Simulation summary

At the r2SCAN+rVV10 level, Rb4OBr2 [P-62m, #189] shows a calculated band gap of 1.63 eV.
At the HSE06 level, Pd2AuF8 [C2/m, #12] shows a calculated band gap of 2.07 eV.
According to r2SCAN, BaRh2B2N [I4/mmm, #139] has an elastic shear modulus of 53.1 GPa, an elastic modulus (E) of 144 GPa, a Poisson's ratio of 0.36, a ρ_calc of 7.89 g cm⁻³, a bulk modulus under hydrostatic loading of 170 GPa and a universal anisotropy index (5G_V/GR + KV/KR − 6) of 9.1.
According to r2SCAN, Ru2Ir [Cm, #8] has a heat of formation of -0.05 eV atom⁻¹.
According to r2SCAN, Ir2TaIn [P4/mmm, #123] has an ωp of 6.19 eV, a Fermi velocity vF (rms) of 6.87 ×10⁵ m/s, a ρλ of 9.77 ×10⁻¹⁶ Ω m², a lowest free-carrier plasma energy of 5.85 eV, a maximum plasma frequency of 6.82 eV and a product of resistivity and electron mean free path along the most favourable axis of 9.72 ×10⁻¹⁶ Ω m².
According to r2SCAN, SmCuPb [P63/mmc] has an imaginary dielectric function ε2 (interband only) at 0.5 eV of 15, an imaginary dielectric function ε2 (interband only) at 0.75 eV of 18, an imaginary dielectric function ε2 (interband only) at 1 eV of 49, an imaginary dielectric function ε2 (interband only) at 1.25 eV of 29, an imaginary dielectric function ε2 (interband only) at 1.5 eV of 26 and an imaginary dielectric function ε2 (interband only) at 2 eV of 14.
According to GW (G₀W₀@r2SCAN), Ba2AuAs [Fm-3m] has a calculated min. direct gap of 1.319 eV.
At the r2SCAN+U level, YCu4Co3O12 [Im-3, #204] shows an absolute value of the nuclear quadrupole coupling constant of oxygen of 6.41 MHz and a highest O NQR frequency of 1.85 MHz.
According to PET-MAD-S 1.6 (machine-learned potential), a neutral tellurium-site vacancy (next to 3 Ta) in HfTaS2Te2 [P3m1, #156] (24-atom cell, from the pure elements) (remark: doubtful: it includes the strain energy of another functional's geometry) has a ΔEf of 1.49 eV.
According to HSE06, a gold-on-zinc substitution (site 2 of 5) in MgZn5Te6 [P3m1, #156] (1 in 15) (remark: doubtful: it includes the strain energy of another functional's geometry) has a substitutional energy of 1.83 eV.
According to HISS, Cd6Zn2SSe7 [P3m1, #156] (+4.5% biaxial strain in the (0001) plane, other dimensions held) has a calculated band gap of 1.92 eV.
According to r2SCAN, La3InS6 [P2_12_12, #18] (at 300 K) has a κL ∥ a (within one 100 nm grain) of 0.99 W m-1 K-1, a b-axis lattice thermal conductivity of a single 100 nm grain of 0.86 W m-1 K-1 and a c-axis lattice thermal conductivity of a single 100 nm grain of 1.9 W m-1 K-1.